r2SCAN gives orthorhombic Ag2SO4 (Fddd) a mean Bader effective charge Q_B of Ag of 0.75 e, a mean Bader effective charge Q_B of S of 4.03 e and a mean Bader effective charge Q_B of O of -1.38 e.
r2SCAN predicts that Sc₅YS₆ (C2/m) has a mean Bader effective charge Q_B of Y of 1.73 e, a mean Bader effective charge Q_B of Sc of 1.62 e and a mean Bader effective charge Q_B of S of -1.64 e.
r2SCAN gives Cd₂Ge₃O₈ (C2/m) a mean Bader effective charge Q_B of Cd of 1.39 e, a mean Bader effective charge Q_B of Ge of 2.51 e and a mean Bader effective charge Q_B of O of -1.29 e.
r²SCAN+rVV10 gives Sr2Ni2Ge (R-3m) a mean Bader effective charge Q_B of Sr of 0.85 e, a mean Bader effective charge Q_B of Ni of -0.61 e and a mean Bader effective charge Q_B of Ge of -0.48 e.